{"compound": "LuTiSi", "space_group": "P4/nmm, tetragonal", "method": "DFT-r2SCAN", "cell volume V (Z = 2) [Å³]": 116.6}
{"compound": "Mg3Se2S", "space_group": "P63/mmc", "method": "DFT-r2SCAN", "cell volume V [Å³]": 705.6, "number of atoms in the cell": 36}
{"compound": "CV2", "space_group": "P-3m1, trigonal", "method": "DFT-r2SCAN", "cell volume V (Z = 1) [Å³]": 32.27}
{"compound": "K2Ca3Ge8", "space_group": "R-3m, rhombohedral", "method": "DFT-r2SCAN", "cell volume V (hexagonal axes, Z = 3) [Å³]": 1276}
{"compound": "LuScRu2", "space_group": "Fm-3m", "method": "DFT-r2SCAN", "cell volume V (Z = 4) [Å³]": 276.3}
{"compound": "PbSnSSe", "space_group": "P4/mmm, tetragonal", "method": "LAK", "cell volume V (4 atoms) [Å³]": 116.1}
{"compound": "PtSnSe4", "space_group": "C2/m, monoclinic", "method": "HSE06+D3(BJ)", "cell volume V [Å³]": 268.7, "number of formula units Z": 2}
{"compound": "Nb6MoPd", "space_group": "R-3m, rhombohedral", "method": "r²SCAN+rVV10", "cell volume V (hexagonal axes) [Å³]": 408.7, "number of formula units Z": 3}
{"compound": "SrCeGd11Cu3O24", "space_group": "P-1, triclinic", "method": "DFT-HSE06", "cell volume V (Z = 1) [Å³]": 558.0, "volume per atom [Å³]": 13.95}
{"compound": "C20H30N8O8", "space_group": "P-1, triclinic", "method": "r²SCAN+rVV10", "cell volume V (Z = 1) [Å³]": 589.4}
{"compound": "SnSi2", "space_group": "Fm-3m, cubic", "method": "GFN1-xTB (tight binding)", "cell volume V (12 atoms) [Å³]": 261.8, "volume per atom [Å³]": 21.82}
{"compound": "RaPuCl6", "space_group": "R-3, rhombohedral", "method": "r²SCAN+U", "cell volume V (hexagonal axes, Z = 3) [Å³]": 819.8, "volume per atom [Å³]": 34.16}
{"compound": "otavite (CdCO3)", "space_group": "R-3c", "method": "DFT-r2SCAN", "cell volume V (hexagonal axes) [Å³]": 344.7, "number of formula units Z": 6}
{"compound": "RhCu", "space_group": "P-6m2, hexagonal", "method": "DFT-PBEsol", "cell volume V [Å³]": 25.38, "number of formula units Z": 1}
{"compound": "KLiZrF6", "space_group": "P312, trigonal", "method": "SCAN0", "cell volume V [Å³]": 140.2, "number of formula units Z": 1}
{"compound": "WTi5", "space_group": "R32", "method": "EAM (force field)", "cell volume V (hexagonal axes, Z = 3) [Å³]": 319.3}
{"compound": "Sc2Zr5O13", "space_group": "R3", "method": "DFT-r2SCAN", "cell volume V (hexagonal axes, 120 atoms) [Å³]": 1378}
{"compound": "rock salt vanadium(III) nitride", "method": "DFT-PBE", "cell volume V [Å³]": 70.44, "number of formula units Z": 4}
{"compound": "Sr3Sc3(BO3)5", "space_group": "R3, rhombohedral", "method": "DFT-r2SCAN", "cell volume V (hexagonal axes) [Å³]": 897.8, "number of atoms in the cell": 78}
{"compound": "ordered In0.6Al0.4As0.4Sb0.6", "space_group": "R3m, rhombohedral", "method": "DFT-PBEsol", "cell volume V (hexagonal axes, 30 atoms) [Å³]": 892.9}
{"compound": "LiAlCo4Se8", "space_group": "F-43m", "method": "DFT-r2SCAN", "cell volume V [Å³]": 1046, "number of formula units Z": 4}
{"compound": "RbNa2RhH6", "space_group": "P-3m1", "method": "DFT-r2SCAN", "cell volume V (10 atoms) [Å³]": 169.6}
{"compound": "Li11N4", "space_group": "P-6m2, hexagonal", "method": "DFT-r2SCAN", "cell volume V [Å³]": 175.2, "number of atoms in the cell": 15}
{"compound": "ordered Rb0.5K0.5Au", "space_group": "Amm2, orthorhombic", "method": "DFT-r2SCAN", "cell volume V [Å³]": 274.3, "number of atoms in the cell": 8, "volume per atom [Å³]": 34.29}